According to r²SCAN+rVV10, Lu2PbAt2 [P-3m1] has a density-of-states mass of conduction electrons of 1.2 m_0, a N_c at 300 K of 3.1e+19 cm^-3, an energy difference between the first and second conduction bands of 1.71 eV, a hole effective mass m_h* of 0.64 m_0, a valence band DOS mass of 1.4 m_0 and a valence band effective density of states N_v at 300 K of 4e+19 cm^-3.

According to r²SCAN+U+rVV10, MnTl₆Cl₈ [Fm3̄m] has a density-of-states mass of conduction electrons of 0.31 m_0, a N_c at 300 K of 4.3e+18 cm^-3, a splitting between the lowest CB and the next like-spin CB of 0.39 eV, an energy distance to the bottom of the conduction band of opposite spin of 0.01 eV, a hole effective mass m_h* of 0.65 m_0 and a valence band DOS mass of 0.87 m_0.

According to r²SCAN+rVV10, DyNaSe₂ [R3̄m] has a density-of-states mass of conduction electrons of 1.3 m_0, a N_c at 300 K of 3.7e+19 cm^-3, an energy difference between the first and second conduction bands of 2.45 eV, a hole effective mass m_h* of 0.75 m_0, a valence band DOS mass of 1.5 m_0 and a valence band effective density of states N_v at 300 K of 4.5e+19 cm^-3.

At the r²SCAN+rVV10 level, PaTl₂LiS₄ [P2/m] shows a density-of-states mass of conduction electrons of 3.2 m_0, a N_c at 300 K of 1.4e+20 cm^-3, an energy difference between the first and second conduction bands of 0.08 eV, a hole effective mass m_h* of 0.78 m_0, a valence band DOS mass of 1.1 m_0 and a valence band effective density of states N_v at 300 K of 2.9e+19 cm^-3.

At the r2SCAN meta-GGA level, PdCd₂F₈ [C2/m] shows a density-of-states mass of conduction electrons of 9.1 m_0, a N_c at 300 K of 6.9e+20 cm^-3, an energy difference between the first and second conduction bands of 0.19 eV, a hole effective mass m_h* of 4.8 m_0, a valence band DOS mass of 10 m_0 and a valence band effective density of states N_v at 300 K of 8e+20 cm^-3.

According to r2SCAN meta-GGA, Zn2Sn3O8 [C2/m] has a density-of-states mass of conduction electrons of 0.26 m_0, a N_c at 300 K of 3.3e+18 cm^-3, an energy difference between the first and second conduction bands of 4.29 eV, a hole effective mass m_h* of 2.3 m_0, a valence band DOS mass of 5.2 m_0 and a valence band effective density of states N_v at 300 K of 3e+20 cm^-3.

At the r2SCAN meta-GGA level, BaSbF₅ [Pbcm] shows a density-of-states mass of conduction electrons of 0.76 m_0, a N_c at 300 K of 1.7e+19 cm^-3, an energy difference between the first and second conduction bands of 0.09 eV, a hole effective mass m_h* of 2.9 m_0, a valence band DOS mass of 2.8 m_0 and a valence band effective density of states N_v at 300 K of 1.2e+20 cm^-3.

At the r2SCAN meta-GGA level, SrP7 [P21/c] shows a density-of-states mass of conduction electrons of 1.4 m_0, a N_c at 300 K of 4.2e+19 cm^-3, an energy difference between the first and second conduction bands of 0.00 eV, a hole effective mass m_h* of 1.4 m_0, a valence band DOS mass of 2.2 m_0 and a valence band effective density of states N_v at 300 K of 8.4e+19 cm^-3.

At the r²SCAN+rVV10 level, PbRb₂I₂Br₂ [I4/mmm] shows a density-of-states mass of conduction electrons of 0.75 m_0, a N_c at 300 K of 1.6e+19 cm^-3, an energy difference between the first and second conduction bands of 0.00 eV, a hole effective mass m_h* of 0.35 m_0, a valence band DOS mass of 1.0 m_0 and a valence band effective density of states N_v at 300 K of 2.5e+19 cm^-3.

At the r2SCAN meta-GGA level, RbBrF₂ [P6₃/mmc] shows a density-of-states mass of conduction electrons of 1.3 m_0, a N_c at 300 K of 3.6e+19 cm^-3, an energy difference between the first and second conduction bands of 0.49 eV, a hole effective mass m_h* of 5.8 m_0, a valence band DOS mass of 8.2 m_0 and a valence band effective density of states N_v at 300 K of 5.9e+20 cm^-3.

According to r2SCAN meta-GGA, MgSO₃ [P2₁/c] has a density-of-states mass of conduction electrons of 5.9 m_0, a N_c at 300 K of 3.6e+20 cm^-3, an energy difference between the first and second conduction bands of 0.00 eV, a hole effective mass m_h* of 3.8 m_0, a valence band DOS mass of 5.1 m_0 and a valence band effective density of states N_v at 300 K of 2.9e+20 cm^-3.

At the r²SCAN+rVV10 level, Rb₂SiTe₂Se [C2/m] shows a density-of-states mass of conduction electrons of 0.92 m_0, a N_c at 300 K of 2.2e+19 cm^-3, an energy difference between the first and second conduction bands of 0.78 eV, a hole effective mass m_h* of 1.8 m_0, a valence band DOS mass of 2.3 m_0 and a valence band effective density of states N_v at 300 K of 8.6e+19 cm^-3.

At the r2SCAN meta-GGA level, MgLa₂O₄ [Cmce] shows a density-of-states mass of conduction electrons of 1.1 m_0, a N_c at 300 K of 3e+19 cm^-3, an energy difference between the first and second conduction bands of 0.69 eV, a hole effective mass m_h* of 2.6 m_0, a valence band DOS mass of 4.7 m_0 and a valence band effective density of states N_v at 300 K of 2.5e+20 cm^-3.

According to r²SCAN+rVV10, CdCeFrSe₃ [Cmcm] has a density-of-states mass of conduction electrons of 24 m_0, a N_c at 300 K of 2.9e+21 cm^-3, a splitting between the lowest CB and the next like-spin CB of 0.00 eV, a valence band DOS mass of 29 m_0, a valence band effective density of states N_v at 300 K of 4e+21 cm^-3 and an energy separation to the next valence band of the same spin of 0.00 eV.

According to r²SCAN+rVV10, Li₃VO₄·8H₂O [Pc] has a density-of-states mass of conduction electrons of 11 m_0, a N_c at 300 K of 9.4e+20 cm^-3, an energy difference between the first and second conduction bands of 0.00 eV, a hole effective mass m_h* of 16 m_0, a valence band DOS mass of 10 m_0 and a valence band effective density of states N_v at 300 K of 8.5e+20 cm^-3.

At the r2SCAN meta-GGA level, CaAlTaO5 [P21/c] shows a density-of-states mass of conduction electrons of 1.6 m_0, a N_c at 300 K of 5.2e+19 cm^-3, an energy difference between the first and second conduction bands of 0.01 eV, a hole effective mass m_h* of 3.1 m_0, a valence band DOS mass of 5.0 m_0 and a valence band effective density of states N_v at 300 K of 2.8e+20 cm^-3.